Calculations on rhombohedral CuGeAsTe (R3m, #160) with vdW-DF3-opt2 yield a cell volume V (hexagonal axes) of 299.7 Å³ and a number of atoms in the cell of 12.
Calculations on Hf3Co4Ge4 (Immm) with PBEsol yield a cell volume V of 314.4 Å³ and a number of atoms in the cell of 22.
Calculations on orthorhombic WCr2Si6 (C222, #21) with PBEsol yield a cell volume V of 220.6 Å³ and a number of atoms in the cell of 18.
Calculations on monoclinic AgMg2InS4 (Cm, #8) with r²SCAN yield a cell volume V (16 atoms) of 376.5 Å³ and a volume per atom of 23.53 Å³.
Calculations on Cr3Si-type Ta3Pt with PBEsol yield a cell volume V (8 atoms) of 135.4 Å³.
With r²SCAN, we obtain for Th4Si3 (I-43d) a cell volume V of 736.4 Å³ and a number of formula units Z of 4.
With LDA, we obtain for orthorhombic SnPtTe4 (Imma, #74) a cell volume V (Z = 4) of 694.8 Å³ and a volume per atom of 28.95 Å³.
With optB86b-vdW, we obtain for hexagonal HgP2 (P63/mmc, #194) a cell volume V (6 atoms) of 136.0 Å³.
With PET-OMat-S (machine-learned potential), we obtain for tetragonal TiPt5P (P4/mmm, #123) a cell volume V of 108.2 Å³ and a number of atoms in the cell of 7.
With PBEsol, we obtain for monoclinic InSn (C2/m, #12) a cell volume V of 104.3 Å³ and a number of atoms in the cell of 4.
Calculations on CaCd2P2 (P-3m1) with r²SCAN+rVV10 yield a cell volume V (5 atoms) of 110.5 Å³.
With r²SCAN, we obtain for triclinic HfMo3O6 (P-1, #2) a cell volume V (40 atoms) of 468.0 Å³ and a volume per atom of 11.70 Å³.
Calculations on beta-Mg2Si with r²SCAN yield a cell volume V (Z = 4) of 254.5 Å³.
With PBE, we obtain for orthorhombic Mg3W2B10 (Cmmm, #65) a cell volume V (30 atoms) of 268.5 Å³.
With MACE-MPA-0 (machine-learned potential), we obtain for cubic perovskite SrZrO3 a cell volume V of 73.90 Å³ and a number of atoms in the cell of 5.
With SCAN+rVV10, we obtain for orthorhombic Tl3NbO4 (Imm2, #44) a cell volume V (16 atoms) of 326.9 Å³ and a volume per atom of 20.43 Å³.
Calculations on B2 KCl (Pm-3m) with PBEsol yield a cell volume V (Z = 1) of 52.30 Å³.
With HSEsol, we obtain for trigonal SrCaAg2P2 (P-3m1, #164) a cell volume V of 128.7 Å³, a number of formula units Z of 1 and a volume per atom of 21.45 Å³.
With r²SCAN+rVV10, we obtain for cubic perovskite CsCaCl3 (Pm-3m) a cell volume V (5 atoms) of 154.8 Å³.
Calculations on rhombohedral MgAl2O4 (R3m, #160) with rigid-ion Morse (force field) yield a cell volume V (hexagonal axes) of 389.7 Å³, a number of atoms in the cell of 42 and a volume per atom of 9.279 Å³.
Calculations on CaYMg6 (Amm2) with r²SCAN yield a cell volume V of 414.9 Å³, a number of formula units Z of 2 and a volume per atom of 25.93 Å³.
Calculations on cubic LiAu3 (Pm-3m, #221) with PET-OMAD-S (machine-learned potential) yield a cell volume V of 63.10 Å³ and a number of formula units Z of 1.
Calculations on rock salt PbTe (Fm-3m, #225) with PBE yield a cell volume V of 285.0 Å³ and a number of formula units Z of 4.
Calculations on monoclinic Au7Pd2In2 (C2/m, #12) with r²SCAN yield a cell volume V (22 atoms) of 414.0 Å³.
Calculations on cubic Mg2NiAu (Fm-3m, #225) with LDA yield a cell volume V of 238.8 Å³, a number of atoms in the cell of 16 and a volume per atom of 14.93 Å³.
With r²SCAN, we obtain for Cs3Tl5 (C2/c) a cell volume V (Z = 4) of 1434 Å³.
Calculations on MnNiSi (Pnma) with PBE yield a cell volume V of 142.8 Å³, a number of atoms in the cell of 12 and a volume per atom of 11.90 Å³.
Calculations on TaW3Ni2 (Fmm2) with HSE06 yield a cell volume V (24 atoms) of 342.2 Å³.
Calculations on Pt2GeSn (Pmmn) with optB88-vdW yield a cell volume V of 157.8 Å³ and a number of formula units Z of 2.
With r²SCAN, we obtain for Hf3Ta2Si3B (P63/mcm) a cell volume V of 283.0 Å³ and a number of formula units Z of 2.
Calculations on monoclinic CaAgMo2O8 (C2, #5) with r²SCAN+U yield a cell volume V of 309.4 Å³ and a number of atoms in the cell of 24.
Calculations on tetragonal Pb2HfTiO6 (P4mm, #99) with r²SCAN yield a cell volume V (10 atoms) of 134.8 Å³.